First-principles data

| Compound | Space group | Method | Remark | Result |
|---|---|---|---|---|
| Mg2PbSiP4 | I-4 | r²SCAN | - | lattice thermal conductivity along a at 300 K by the Boltzmann equation in r2SCAN 12.96 W/(m K); lattice thermal conductivity along b at 300 K by the Boltzmann equation in r2SCAN 12.96 W/(m K); lattice thermal conductivity along c at 300 K by the Boltzmann equation in r2SCAN 11.59 W/(m K); free path beyond which half of the heat is carried at 300 K by the Boltzmann equation in r2SCAN 289.3 nm; mean lattice thermal conductivity with one isotope of each element at 300 K by the Boltzmann equation in r2SCAN 12.68 W/(m K); share of the heat-carrying phonons' scattering that is by four-phonon collisions at 300 K by the Boltzmann equation in r2SCAN 7.0 % |
| Li4 Np1 O5 | #87 | r2SCAN+rVV10 | without scattering by spins | lattice thermal conductivity along a at 300 K by the Boltzmann equation in r2SCAN 4.14 W/(m K); lattice thermal conductivity along b at 300 K by the Boltzmann equation in r2SCAN 4.14 W/(m K); lattice thermal conductivity along c at 300 K by the Boltzmann equation in r2SCAN 4.59 W/(m K); mean lattice thermal conductivity with one isotope of each element at 300 K by the Boltzmann equation in r2SCAN 4.31 W/(m K); lattice thermal conductivity in its best direction at 300 K by the Boltzmann equation in r2SCAN 4.59 W/(m K) |
| Ba3 P4 Zn2 | #12 | r2SCAN+rVV10 | without scattering by electrons | lattice thermal conductivity along a at 300 K by the Boltzmann equation in r2SCAN 2.17 W/(m K); lattice thermal conductivity along b at 300 K by the Boltzmann equation in r2SCAN 2.76 W/(m K); lattice thermal conductivity along c at 300 K by the Boltzmann equation in r2SCAN 1.97 W/(m K); mean lattice thermal conductivity with one isotope of each element at 300 K by the Boltzmann equation in r2SCAN 2.35 W/(m K); lattice thermal conductivity in its best direction at 300 K by the Boltzmann equation in r2SCAN 2.76 W/(m K) |
| Ge1 O4 Ti1 | #65 | r²SCAN | - | lattice thermal conductivity along a at 300 K by the Boltzmann equation in r2SCAN 12.69 W/(m K); lattice thermal conductivity along b at 300 K by the Boltzmann equation in r2SCAN 16.23 W/(m K); lattice thermal conductivity along c at 300 K by the Boltzmann equation in r2SCAN 27.62 W/(m K); free path beyond which half of the heat is carried at 300 K by the Boltzmann equation in r2SCAN 22.9 nm; mean lattice thermal conductivity with one isotope of each element at 300 K by the Boltzmann equation in r2SCAN 19.15 W/(m K); share of the heat-carrying phonons' scattering that is by four-phonon collisions at 300 K by the Boltzmann equation in r2SCAN 6.8 % |
| Ag2BeGeO4 | I-4 | r²SCAN | - | lattice thermal conductivity along a at 300 K by the Boltzmann equation in r2SCAN 1.94 W/(m K); lattice thermal conductivity along b at 300 K by the Boltzmann equation in r2SCAN 1.94 W/(m K); lattice thermal conductivity along c at 300 K by the Boltzmann equation in r2SCAN 1.25 W/(m K); free path beyond which half of the heat is carried at 300 K by the Boltzmann equation in r2SCAN 3.8 nm; mean lattice thermal conductivity with one isotope of each element at 300 K by the Boltzmann equation in r2SCAN 1.71 W/(m K); share of the heat-carrying phonons' scattering that is by four-phonon collisions at 300 K by the Boltzmann equation in r2SCAN 32.6 % |